Calculated properties

We ran PBE+D3(BJ) on hexagonal CaAgAs in #189 and found that its volume of the conventional unit cell is 187.7 Å³ and its number of formula units Z is 3. When FeB-type manganese monoboride in #62 is calculated with GGA-PBEsol, the conventional cell volume is 64.64 Å³ and the number of atoms in the cell is 8. We ran RPBE on α-potassium hydrogen fluoride and found that its volume of the conventional unit cell (Z = 4) is 247.8 Å³. When bulk Janus 3R-MoSSe is calculated with PET-OMAD-S+D3(BJ) (machine-learned potential), the volume of the conventional unit cell (hexagonal axes, Z = 3) is 155.6 Å³ and the volume per atom is 17.29 Å³. We ran GGA-PBEsol on orthorhombic TiWCo6Al4 in #47 and found that its unit cell volume (Z = 1) is 142.8 Å³. We ran HSE06 hybrid DFT on rhombohedral NiB4 in #166 and found that its unit cell volume (hexagonal axes) is 107.8 Å³ and its number of atoms in the cell is 15. We ran HSE06+D3(BJ) on 1T-stannic sulfide and found that its cell volume V is 65.28 Å³, its number of atoms in the cell is 3 and its volume per atom is 21.76 Å³. We ran r2SCAN meta-GGA on Zr2IrGa8 in P4/mmm and found that its conventional cell volume (11 atoms) is 188.0 Å³. When Cs2Be2PAs in P-6m2 is calculated with GGA-PBEsol, the unit cell volume is 147.5 Å³ and the number of formula units Z is 1. We ran rev-vdW-DF2 on monoclinic Au2SiO3 in #11 and found that its conventional cell volume (12 atoms) is 173.9 Å³. When tetragonal ordered TaW0.5Mo0.5 in #123 is calculated with HSE06 hybrid DFT, the unit cell volume (4 atoms) is 66.45 Å³. When rhombohedral ordered In0.5Ga0.5S in #160 is calculated with r2SCAN meta-GGA, the cell volume V (hexagonal axes, 12 atoms) is 299.3 Å³. We ran GGA-PBEsol on rhombohedral Al3B2N5 in #160 and found that its unit-cell volume (hexagonal axes) is 259.8 Å³ and its number of formula units Z is 3. We ran HSE06 hybrid DFT on rhombohedral In6O in #166 and found that its cell volume (hexagonal axes) is 1285 Å³ and its number of atoms in the cell is 42. We ran GGA-PBEsol on MnFe6Al5 in Cmmm and found that its cell volume V is 270.9 Å³, its number of formula units Z is 2 and its volume per atom is 11.29 Å³. We ran GGA-PBEsol on monoclinic PbGe2F6 in #12 and found that its volume of the unit cell (18 atoms) is 302.4 Å³. We ran r2SCAN meta-GGA on monoclinic Ta2W in #12 and found that its cell volume V is 206.7 Å³ and its number of formula units Z is 4. When orthorhombic Sr2ZrTiO6 in #38 is calculated with MACE-MPA-0 (machine-learned potential), the unit cell volume (20 atoms) is 276.3 Å³. When rhombohedral HfWC2 in #166 is calculated with PW91, the unit cell volume (hexagonal axes, Z = 3) is 136.5 Å³. We ran r2SCAN+U on cubic K2MoTcO6 in #225 and found that its unit-cell volume (Z = 4) is 478.4 Å³. We ran r2SCAN+D4 on monoclinic K2FeGe3Se8 in #4 and found that its unit cell volume is 1603 Å³, its number of atoms in the cell is 56 and its volume per atom is 28.62 Å³. We ran r2SCAN+U on cubic strontium tungsten oxide (SrWO4) in #230 and found that its unit cell volume is 2452 Å³ and its number of atoms in the cell is 144. When hexagonal CaPt3Cu2 in #191 is calculated with DFT-LDA, the volume of the unit cell is 97.14 Å³, the number of formula units Z is 1 and the volume per atom is 16.19 Å³. When Pt4SiGe in Imma is calculated with MACE-MPA-0 (machine-learned potential), the unit-cell volume is 376.0 Å³ and the number of atoms in the cell is 24.